First-principles data

Q: What does r2SCAN shifted to the HSE06 gap give for LaCuW2O8 (space group P-1)?
A: The calculated onset energy in excess of the band gap E_g is 0.10 eV, the photon energy at which the direct absorption coefficient reaches 10 μm⁻¹ is 2.86 eV, the α_dir(589 nm) is 0.00 per μm and the ideal solar cell efficiency for a 0.5 μm thick absorber with direct absorption only is 7.0 %.

Q: What does r2SCAN shifted to the HSE06 gap give for Na2LiAs (space group P63/mmc)?
A: The calculated onset energy in excess of the band gap E_g is 0.07 eV, the photon energy at which the direct absorption coefficient reaches 10 μm⁻¹ is 2.56 eV, the α_dir(589 nm) is 5.5 per μm and the ideal solar cell efficiency for a 0.5 μm thick absorber with direct absorption only is 29.6 %.

Q: What does r2SCAN shifted to the HSE06 gap with spin–orbit coupling give for Y3BiSe6 (space group P21/m)?
A: The calculated onset energy in excess of the band gap E_g is 0.06 eV, the photon energy at which the direct absorption coefficient reaches 10 μm⁻¹ is 2.06 eV, the α_dir(589 nm) is 11 per μm and the ideal solar cell efficiency for a 0.5 μm thick absorber with direct absorption only is 29.3 %.

Task: estimate the r2SCAN shifted to the HSE06 gap result for CuCrZrS4 (space group Cm).
Answer: calculated onset energy in excess of the band gap E_g 0.32 eV, photon energy at which the direct absorption coefficient reaches 10 μm⁻¹ 1.90 eV, α_dir(589 nm) 15 per μm and ideal solar cell efficiency for a 0.5 μm thick absorber with direct absorption only 22.0 %

Task: estimate the r2SCAN shifted to the HSE06 gap with spin–orbit coupling result for Cs2LiNp3O12 (space group R-3m).
Answer: calculated onset energy in excess of the band gap E_g 0.22 eV, photon energy at which the direct absorption coefficient reaches 10 μm⁻¹ 3.20 eV, α_dir(589 nm) 0.00 per μm and ideal solar cell efficiency for a 0.5 μm thick absorber with direct absorption only 11.3 %

Task: estimate the r2SCAN shifted to the HSE06 gap result for BiInSnO6 (space group P4_2nm).
Answer: calculated onset energy in excess of the band gap E_g 0.71 eV, photon energy at which the direct absorption coefficient reaches 10 μm⁻¹ 3.17 eV, α_dir(589 nm) 2.4 per μm and ideal solar cell efficiency for a 0.5 μm thick absorber with direct absorption only 13.5 %

Q: What does r2SCAN+rVV10 shifted to the HSE06 gap give for Ba2Sb3 (space group P2_1/c)?
A: The calculated onset energy in excess of the band gap E_g is 0.22 eV, the photon energy at which the direct absorption coefficient reaches 10 μm⁻¹ is 1.08 eV, the α_dir(589 nm) is 38 per μm and the ideal solar cell efficiency for a 0.5 μm thick absorber with direct absorption only is 20.1 %.

Task: estimate the r2SCAN shifted to the HSE06 gap with spin–orbit coupling result for Na3AcBi2S6 (space group C2/m).
Answer: calculated onset energy in excess of the band gap E_g 0.13 eV, photon energy at which the direct absorption coefficient reaches 10 μm⁻¹ 2.61 eV, α_dir(589 nm) 0.00 per μm and ideal solar cell efficiency for a 0.5 μm thick absorber with direct absorption only 12.6 %

Q: What does r2SCAN+rVV10 shifted to the HSE06 gap give for HgScCl3 (space group R-3)?
A: The calculated onset energy in excess of the band gap E_g is 0.75 eV, the photon energy at which the direct absorption coefficient reaches 10 μm⁻¹ is 4.39 eV, the α_dir(589 nm) is 0.70 per μm and the ideal solar cell efficiency for a 0.5 μm thick absorber with direct absorption only is 12.3 %.

Task: estimate the r2SCAN+rVV10 shifted to the HSE06 gap result for C15H6CuN7S (space group Pmn21).
Answer: calculated onset energy in excess of the band gap E_g 0.22 eV, photon energy at which the direct absorption coefficient reaches 10 μm⁻¹ 2.41 eV, α_dir(589 nm) 2.7 per μm and ideal solar cell efficiency for a 0.5 μm thick absorber with direct absorption only 20.9 %

Task: estimate the r2SCAN+rVV10 shifted to the HSE06 gap result for CsScGeSe3 (space group P21/m).
Answer: calculated onset energy in excess of the band gap E_g 0.13 eV, photon energy at which the direct absorption coefficient reaches 10 μm⁻¹ 2.28 eV, α_dir(589 nm) 4.9 per μm and ideal solar cell efficiency for a 0.5 μm thick absorber with direct absorption only 26.6 %

Task: estimate the r2SCAN+U shifted to the HSE06 gap result for CrGeMoO6 (space group P4_2nm).
Answer: calculated onset energy in excess of the band gap E_g 0.18 eV, photon energy at which the direct absorption coefficient reaches 10 μm⁻¹ 3.08 eV, α_dir(589 nm) 0.00 per μm and ideal solar cell efficiency for a 0.5 μm thick absorber with direct absorption only 13.3 %

Q: What does r2SCAN+rVV10 shifted to the HSE06 gap give for YTeI (space group Pmmn)?
A: The calculated onset energy in excess of the band gap E_g is 0.74 eV, the photon energy at which the direct absorption coefficient reaches 10 μm⁻¹ is 2.99 eV, the α_dir(589 nm) is 0.00 per μm and the ideal solar cell efficiency for a 0.5 μm thick absorber with direct absorption only is 5.9 %.

Task: estimate the r2SCAN+U+rVV10 shifted to the HSE06 gap result for TlMnH2Cl8 (space group C2/m).
Answer: calculated onset energy in excess of the band gap E_g 0.41 eV, photon energy at which the direct absorption coefficient reaches 10 μm⁻¹ 3.02 eV, α_dir(589 nm) 0.00 per μm and ideal solar cell efficiency for a 0.5 μm thick absorber with direct absorption only 10.0 %

Task: estimate the r2SCAN+rVV10 shifted to the HSE06 gap result for AgMn2InTe4 (space group I-42m).
Answer: calculated onset energy in excess of the band gap E_g 0.04 eV, photon energy at which the direct absorption coefficient reaches 10 μm⁻¹ 2.43 eV, α_dir(589 nm) 0.00 per μm and ideal solar cell efficiency for a 0.5 μm thick absorber with direct absorption only 18.9 %

Task: estimate the r2SCAN+U+rVV10 shifted to the HSE06 gap result for K2MnBr5 (space group I4mm).
Answer: calculated onset energy in excess of the band gap E_g 0.09 eV, photon energy at which the direct absorption coefficient reaches 10 μm⁻¹ 1.28 eV, α_dir(589 nm) 12 per μm and ideal solar cell efficiency for a 0.5 μm thick absorber with direct absorption only 29.4 %

Task: estimate the r2SCAN+rVV10 shifted to the HSE06 gap result for K2NiAs2 (space group Cmcm).
Answer: calculated onset energy in excess of the band gap E_g 0.53 eV, photon energy at which the direct absorption coefficient reaches 10 μm⁻¹ 2.12 eV, α_dir(589 nm) 7.1 per μm and ideal solar cell efficiency for a 0.5 μm thick absorber with direct absorption only 18.4 %

Q: What does r2SCAN+rVV10 shifted to the HSE06 gap give for UBr3Cl (space group C2/m)?
A: The calculated onset energy in excess of the band gap E_g is 0.14 eV, the photon energy at which the direct absorption coefficient reaches 10 μm⁻¹ is 4.18 eV, the α_dir(589 nm) is 0.00 per μm and the ideal solar cell efficiency for a 0.5 μm thick absorber with direct absorption only is 6.2 %.

Q: What does r2SCAN+rVV10 shifted to the HSE06 gap give for Cs2NaGaP2 (space group Ibam)?
A: The calculated onset energy in excess of the band gap E_g is 0.21 eV, the photon energy at which the direct absorption coefficient reaches 10 μm⁻¹ is 2.82 eV, the α_dir(589 nm) is 0.00 per μm and the ideal solar cell efficiency for a 0.5 μm thick absorber with direct absorption only is 13.6 %.

Q: What does r2SCAN+U shifted to the HSE06 gap give for AmV(PO4)2 (space group C2/m)?
A: The calculated onset energy in excess of the band gap E_g is 0.03 eV, the photon energy at which the direct absorption coefficient reaches 10 μm⁻¹ is 5.83 eV, the α_dir(589 nm) is 0.00 per μm and the ideal solar cell efficiency for a 0.5 μm thick absorber with direct absorption only is 5.2 %.

Q: What does r2SCAN+rVV10 shifted to the HSE06 gap give for Ba4Sb2SiSe11 (space group Cmc21)?
A: The calculated onset energy in excess of the band gap E_g is 0.19 eV, the photon energy at which the direct absorption coefficient reaches 10 μm⁻¹ is 2.41 eV, the α_dir(589 nm) is 4.3 per μm and the ideal solar cell efficiency for a 0.5 μm thick absorber with direct absorption only is 21.9 %.

Task: estimate the r2SCAN shifted to the HSE06 gap result for Ag4BrClF2 (space group Pmmn).
Answer: calculated onset energy in excess of the band gap E_g 1.03 eV, photon energy at which the direct absorption coefficient reaches 10 μm⁻¹ 3.53 eV, α_dir(589 nm) 0.00 per μm and ideal solar cell efficiency for a 0.5 μm thick absorber with direct absorption only 5.5 %

Task: estimate the r2SCAN+rVV10 shifted to the HSE06 gap result for Ba2MnPaS5 (space group Cmc2_1).
Answer: calculated onset energy in excess of the band gap E_g 0.36 eV, photon energy at which the direct absorption coefficient reaches 10 μm⁻¹ 4.25 eV, α_dir(589 nm) 0.72 per μm and ideal solar cell efficiency for a 0.5 μm thick absorber with direct absorption only 17.2 %

Task: estimate the r2SCAN+rVV10 shifted to the HSE06 gap result for Tl3Dy2AcTe6 (space group C2/m) (remark: 4f levels left out).
Answer: calculated onset energy in excess of the band gap E_g 1.11 eV, photon energy at which the direct absorption coefficient reaches 10 μm⁻¹ 2.88 eV, α_dir(589 nm) 0.066 per μm and ideal solar cell efficiency for a 0.5 μm thick absorber with direct absorption only 7.6 %